DFT results

Mn2Ti3O8 (space group C2/m); r2SCAN+U; 3d-projected electron count per Mn site in the occupied bands 5.1; occupied Mn 3d band center relative to the valence band maximum -2.34 eV; 3d-projected electron count per Ti site in the occupied bands 1.9; occupied Ti 3d band center relative to the valence band maximum -4.24 eV; 2p-projected electron count per O site in the occupied bands 5.0; occupied O 2p band center relative to the valence band maximum -3.52 eV
Nd4Ga2O9 (space group P21/c); DFT-r2SCAN; 2p-projected electron count per O site in the occupied bands 4.9; occupied O 2p band center relative to the valence band maximum -1.42 eV
Y2Bi2O7 (space group P21); DFT-r2SCAN; 4d-projected electron count per Y site in the occupied bands 1.1; occupied Y 4d band center relative to the valence band maximum -3.88 eV; 6s-projected electron count per Bi site in the occupied bands 1.4; occupied Bi 6s band center relative to the valence band maximum -9.20 eV; 6p-projected electron count per Bi site in the occupied bands 1.2; occupied Bi 6p band center relative to the valence band maximum -4.99 eV
Tl9BiTe6 (space group I4/m); r2SCAN+rVV10; 6s-projected electron count per Tl site in the occupied bands 1.8; occupied Tl 6s band center relative to the valence band maximum -5.13 eV; 6p-projected electron count per Tl site in the occupied bands 1.2; 6s-projected electron count per Bi site in the occupied bands 2.0; occupied Bi 6s band center relative to the valence band maximum -10.86 eV; 6p-projected electron count per Bi site in the occupied bands 2.5
V5O9 (space group P1); r2SCAN+U; 3d-projected electron count per V site in the occupied bands 3.0; occupied V 3d band center relative to the valence band maximum -3.50 eV; 2p-projected electron count per O site in the occupied bands 4.9; occupied O 2p band center relative to the valence band maximum -4.71 eV
Hf2Ru5GaSi2 (space group P4/mbm); DFT-r2SCAN; 4p-projected electron count per Ga site in the occupied bands 2.2; occupied Ga 4p band centre relative to EF -3.25 eV; 3p-projected electron count per Si site in the occupied bands 2.6; occupied Si 3p band centre relative to EF -4.68 eV
Ba3HfIr2O9 (space group P63/mmc); DFT-r2SCAN; 5p-projected electron count per Ba site in the occupied bands 5.9; occupied Ba 5p band centre relative to EF -12.17 eV; 5d-projected electron count per Hf site in the occupied bands 1.8; occupied Hf 5d band centre relative to EF -4.59 eV; 5d-projected electron count per Ir site in the occupied bands 6.6; occupied Ir 5d band centre relative to EF -4.09 eV
RbBaScSi3O9 (space group P21/c); DFT-r2SCAN; 4p-projected electron count per Rb site in the occupied bands 6.0; occupied Rb 4p band center relative to the valence band maximum -8.79 eV; 5p-projected electron count per Ba site in the occupied bands 5.9; occupied Ba 5p band center relative to the valence band maximum -10.45 eV; 3d-projected electron count per Sc site in the occupied bands 1.1; occupied Sc 3d band center relative to the valence band maximum -2.42 eV
Ni3CrSe2S2 (space group Cmm2); DFT-r2SCAN; 3p-projected electron count per S site in the occupied bands 4.5; occupied S 3p band centre relative to EF -4.81 eV
C16H12O9 (space group P-1); r2SCAN+rVV10; 2p-projected electron count per C site in the occupied bands 2.6; occupied C 2p band center relative to the valence band maximum -4.80 eV; 1s-projected electron count per H site in the occupied bands 0.5; occupied H 1s band center relative to the valence band maximum -6.32 eV; 2p-projected electron count per O site in the occupied bands 4.7; occupied O 2p band center relative to the valence band maximum -3.95 eV
Y2MgNi2 (space group Immm); DFT-r2SCAN; 4d-projected electron count per Y site in the occupied bands 2.3; occupied Y 4d band centre relative to EF -1.96 eV; 3d-projected electron count per Ni site in the occupied bands 8.9; occupied Ni 3d band centre relative to EF -1.93 eV
Li2Ti6O13 (space group C2/m); DFT-r2SCAN; 3d-projected electron count per Ti site in the occupied bands 1.9; occupied Ti 3d band center relative to the valence band maximum -2.88 eV; 2p-projected electron count per O site in the occupied bands 4.9; occupied O 2p band center relative to the valence band maximum -2.06 eV
Ba3Pt2Zn2As4 (space group P-3m1); r2SCAN+rVV10; 5p-projected electron count per Ba site in the occupied bands 6.0; occupied Ba 5p band centre relative to EF -13.22 eV; 5d-projected electron count per Pt site in the occupied bands 9.2; occupied Pt 5d band centre relative to EF -2.93 eV; 3d-projected electron count per Zn site in the occupied bands 10; occupied Zn 3d band centre relative to EF -6.94 eV
Na4Be(NH2)6 (space group Fdd2); DFT-r2SCAN; 2p-projected electron count per N site in the occupied bands 4.5; occupied N 2p band center relative to the valence band maximum -3.02 eV; 1s-projected electron count per H site in the occupied bands 0.5; occupied H 1s band center relative to the valence band maximum -5.80 eV
LaMnAuGe2 (space group I-4m2); DFT-r2SCAN; 5d-projected electron count per La site in the occupied bands 2.2; occupied La 5d band centre relative to EF -2.85 eV; 4f-projected electron count per La site in the occupied bands 0.2; occupied La 4f band centre relative to EF -1.90 eV; 3d-projected electron count per Mn site in the occupied bands 5.5; occupied Mn 3d band centre relative to EF -3.42 eV
NaTcH2Cl8 (space group C2/m); r2SCAN+rVV10; 4d-projected electron count per Tc site in the occupied bands 5.0; occupied Tc 4d band centre relative to EF -3.40 eV; 1s-projected electron count per H site in the occupied bands 0.4; occupied H 1s band centre relative to EF -5.50 eV; 3p-projected electron count per Cl site in the occupied bands 5.3; occupied Cl 3p band centre relative to EF -2.16 eV
AgZn2WO6 (space group C2/m); DFT-r2SCAN; 2p-projected electron count per O site in the occupied bands 5.0; occupied O 2p band center relative to the valence band maximum -3.46 eV
CsTlFe2I8 (space group P-3); r2SCAN+U+rVV10; 5p-projected electron count per Cs site in the occupied bands 6.0; occupied Cs 5p band center relative to the valence band maximum -7.72 eV; 6s-projected electron count per Tl site in the occupied bands 1.9; occupied Tl 6s band center relative to the valence band maximum -3.86 eV; 6p-projected electron count per Tl site in the occupied bands 1.0; 3d-projected electron count per Fe site in the occupied bands 6.1
K2CdNp3O12 (space group P-1); r2SCAN+U; 3p-projected electron count per K site in the occupied bands 6.0; occupied K 3p band center relative to the valence band maximum -12.47 eV; 4d-projected electron count per Cd site in the occupied bands 9.9; occupied Cd 4d band center relative to the valence band maximum -6.53 eV; 6d-projected electron count per Np site in the occupied bands 1.7; occupied Np 6d band center relative to the valence band maximum -3.38 eV
Cu6MnTaS8 (space group P-4m2); DFT-r2SCAN; 3d-projected electron count per Cu site in the occupied bands 9.6; occupied Cu 3d band center relative to the valence band maximum -2.32 eV; 3d-projected electron count per Mn site in the occupied bands 5.6; occupied Mn 3d band center relative to the valence band maximum -2.97 eV; 5d-projected electron count per Ta site in the occupied bands 4.0; 3p-projected electron count per S site in the occupied bands 4.7
ScNb2Ge2 (space group P4/mbm); DFT-r2SCAN; 3d-projected electron count per Sc site in the occupied bands 1.9; occupied Sc 3d band centre relative to EF -1.59 eV; 4d-projected electron count per Nb site in the occupied bands 4.5; occupied Nb 4d band centre relative to EF -2.04 eV; 4s-projected electron count per Ge site in the occupied bands 1.2; occupied Ge 4s band centre relative to EF -9.35 eV
CuCr4VSe8 (space group F-43m); DFT-r2SCAN; 4p-projected electron count per Se site in the occupied bands 4.7; occupied Se 4p band center relative to the valence band maximum -3.26 eV
TiCu7Al5 (space group Imm2); DFT-r2SCAN; 3d-projected electron count per Ti site in the occupied bands 3.0; occupied Ti 3d band centre relative to EF -1.41 eV; 3d-projected electron count per Cu site in the occupied bands 9.7; occupied Cu 3d band centre relative to EF -3.64 eV; 3p-projected electron count per Al site in the occupied bands 2.5; occupied Al 3p band centre relative to EF -3.90 eV
La3AsO3 (space group C2/m); DFT-r2SCAN; 5d-projected electron count per La site in the occupied bands 1.3; occupied La 5d band center relative to the valence band maximum -3.81 eV; 4f-projected electron count per La site in the occupied bands 0.2; occupied La 4f band center relative to the valence band maximum -3.11 eV; 4s-projected electron count per As site in the occupied bands 1.6; occupied As 4s band center relative to the valence band maximum -9.47 eV
C28H14F10N4 (space group P-1); r2SCAN+rVV10; 2p-projected electron count per C site in the occupied bands 2.6; occupied C 2p band center relative to the valence band maximum -5.38 eV; 1s-projected electron count per H site in the occupied bands 0.7; occupied H 1s band center relative to the valence band maximum -5.89 eV; 2p-projected electron count per N site in the occupied bands 3.3; occupied N 2p band center relative to the valence band maximum -3.68 eV
TeS2 (space group R-3m); r2SCAN+rVV10; 5s-projected electron count per Te site in the occupied bands 2.0; occupied Te 5s band center relative to the valence band maximum -11.23 eV; 5p-projected electron count per Te site in the occupied bands 3.0; 3p-projected electron count per S site in the occupied bands 4.5; occupied S 3p band center relative to the valence band maximum -2.69 eV
Li2LaSbSe4 (space group Imma); r2SCAN+rVV10; 5d-projected electron count per La site in the occupied bands 1.8; 4f-projected electron count per La site in the occupied bands 0.2; occupied La 4f band center relative to the valence band maximum -1.53 eV; 5s-projected electron count per Sb site in the occupied bands 2.0; occupied Sb 5s band center relative to the valence band maximum -8.13 eV; 5p-projected electron count per Sb site in the occupied bands 2.3
Sc6ZrIn (space group P4/mmm); DFT-r2SCAN; 5p-projected electron count per In site in the occupied bands 2.9; occupied In 5p band centre relative to EF -1.87 eV
YCuS2 (space group P212121); DFT-r2SCAN; 4d-projected electron count per Y site in the occupied bands 1.8; 3d-projected electron count per Cu site in the occupied bands 9.7; occupied Cu 3d band center relative to the valence band maximum -1.67 eV; 3p-projected electron count per S site in the occupied bands 4.8; occupied S 3p band center relative to the valence band maximum -3.37 eV
Rb3B6O10Cl (space group R3m); DFT-r2SCAN; 3p-projected electron count per Cl site in the occupied bands 5.8; occupied Cl 3p band center relative to the valence band maximum -0.16 eV
Ca3ScNi8 (space group R3m); DFT-r2SCAN; 3d-projected electron count per Sc site in the occupied bands 1.9; occupied Sc 3d band centre relative to EF -2.22 eV; 3d-projected electron count per Ni site in the occupied bands 9.0; occupied Ni 3d band centre relative to EF -1.79 eV
Ti2Si2O7 (space group C2/m); r2SCAN+U; 3d-projected electron count per Ti site in the occupied bands 2.1; occupied Ti 3d band center relative to the valence band maximum -3.05 eV; 3p-projected electron count per Si site in the occupied bands 0.9; occupied Si 3p band center relative to the valence band maximum -6.80 eV; 2p-projected electron count per O site in the occupied bands 5.1; occupied O 2p band center relative to the valence band maximum -5.08 eV